At the r2SCAN+rVV10 level, ZnGaAsS (space group R3m) (temperature: 300) shows a lattice contribution to the thermal conductivity at 300 K, maximized over direction (Boltzmann equation, r2SCAN functional) of 22.13 W/(m·K), an isotopically pure average lattice thermal conductivity at 300 K (r2SCAN, BTE) of 22.59 W/(m·K), a Γ_4ph/Γ_total of heat-carrying phonons at 300 K (r2SCAN, BTE) of 10.5 %, a phonon MFP at 50% of cumulative κ_L at 300 K from the Boltzmann transport equation with r2SCAN of 203.9 nm, a κ_lat along the a axis at 300 K from the phonon Boltzmann equation in r2SCAN of 22.13 W/(m·K) and a κ_ph(300 K) parallel to b from the Peierls–Boltzmann equation at the r²SCAN level of 22.13 W/(m·K).

At the DFT (r2SCAN) level, indium tellurate (In2TeO6) (space group P321, no. 150) shows a lattice contribution to the thermal conductivity at 300 K, maximized over direction (Boltzmann equation, r2SCAN functional) of 8.56 W/(m·K).